SevenNet-0 (machine-learned potential) gives ordered Ge0.25Si0.75O2 (C2) a volume of the unit cell (24 atoms) of 368.8 Å³.